* Sc2PdAg (space group P4/mmm, #123): PBEsol volume 18.4 Å³ per atom
* MgGa2As2Te2S2 (space group R-3m): r²SCAN+rVV10 volume 25.1 Å³ per atom